DFT results

1. Li2CrO3 (space group Immm, orthorhombic): HSE06 calculated band gap 1.02 eV
2. SnSi4C5 (space group I-4m2, tetragonal): GLLB-SC calculated band gap 2.17 eV
3. KAuHg2H2 (space group Immm, orthorhombic): G0W0 with spin-orbit coupling calculated band gap 1.27 eV
4. beryllium molybdate (space group P3_121, trigonal): HSE06 calculated band gap 5.64 eV